DFT results

DFT-PBEsol gives the (022̄1) TiTaRe₂ surface in R3̄m an E_surf of 3.60 J/m2.
DFT-r2SCAN predicts that Lu₂OsPd in P4/mmm has a distance between the nearest lutetium and osmium atoms of 2.87 Å and a distance between the nearest lutetium and palladium atoms of 2.96 Å.
DFT-r2SCAN gives BaAu₂O₄ in I4₁/a an elastic stiffness C16 of 15.7 GPa.
anisotropic Eliashberg theory in r2SCAN gives Sc2AsSe in P63/mmc an anisotropic Migdal–Eliashberg critical temperature T_c calculated with r²SCAN of 0.0 K.
r2SCAN+rVV10 predicts that SnMo₃SiN₅ in P3̄ has a mean atomic volume of 13.0 Å3/atom.
DFT-r2SCAN gives Ni2Pd2Si in Cmmm (3 + 3 superlattice) a Ni–neighbour distance averaged over the 2 closest atoms of 2.307 Å.
PET-MAD-S 1.6 (machine-learned potential) gives MgHgBe2Te4 in P3m1 (on the lattice of CdHgBe2Te4) a minimum optical phonon frequency ω_min at the Γ point (imaginary modes negative) of 24.18 1/cm.
DFT-r2SCAN gives Zn₄AsNBr₂ in I4̄ a distance between the nearest zinc and nitrogen atoms of 1.92 Å, a distance between the nearest zinc and arsenic atoms of 2.34 Å and a distance between the nearest zinc and bromine atoms of 2.73 Å.